CsAlS2 (C2/c) was studied in r2SCAN+SOC, where its unit cell volume equals 500.9 Å³, its number of atoms in the cell equals 16 and its volume per atom equals 31.31 Å³.

Tl2TeCl6 (Fm-3m) was studied in r2SCAN+rVV10, where its cell volume V equals 1001 Å³, its number of atoms in the cell equals 36 and its volume per atom equals 27.80 Å³.

Within r²SCAN, Na3Li5Br8 (R-3m) is found to have a volume of the conventional unit cell (hexagonal axes) of 1092 Å³ and a number of formula units Z of 3.

Within r²SCAN, In3TiCu2O6 (C2/m) is found to have a volume of the unit cell (Z = 4) of 676.1 Å³ and a volume per atom of 14.08 Å³.

Ba2CuSbF2 (P63/mmc) was studied in r²SCAN, where its cell volume (Z = 2) equals 295.7 Å³.

Be3ZnSSe3 (R3m) was studied in MACE-MPA-0+D3(BJ) (machine-learned potential), where its unit cell volume (hexagonal axes) equals 424.2 Å³ and its number of formula units Z equals 3.

Within LAK, MgSc2Se4 (I-4) is found to have a volume of the conventional unit cell of 424.6 Å³ and a number of atoms in the cell of 14.

Within r²SCAN, Ti7B3 (P21/m) is found to have a unit cell volume of 268.2 Å³ and a number of formula units Z of 2.

Within GGA-PBE, CsMoIn2F6 (Fm-3m) is found to have a conventional cell volume of 905.7 Å³ and a number of formula units Z of 4.

Within r²SCAN, TiTa2Nb2 (I4/mmm) is found to have a unit-cell volume (10 atoms) of 179.2 Å³.

B2O3 (diboron trioxide) (Cm) was studied in HSE06, where its unit cell volume equals 457.5 Å³ and its number of formula units Z equals 6.

Within GGA-PBE, CuInO2 (copper indium oxide) (P3m1) is found to have a volume of the conventional unit cell (Z = 1) of 57.53 Å³.

ZrNbMo (I4mm) was studied in r2SCAN+rVV10, where its unit cell volume equals 111.7 Å³ and its number of atoms in the cell equals 6.

SrTiO3 (strontium titanium trioxide) (P4mm) was studied in GGA-PBEsol, where its unit cell volume equals 59.01 Å³, its number of atoms in the cell equals 5 and its volume per atom equals 11.80 Å³.

Ba2Ga2AlSi (P-4m2) was studied in r²SCAN, where its conventional cell volume equals 167.3 Å³ and its number of atoms in the cell equals 6.

Within r2SCANh, AcPSe3 (P21/m) is found to have a conventional cell volume (Z = 2) of 264.7 Å³ and a volume per atom of 26.47 Å³.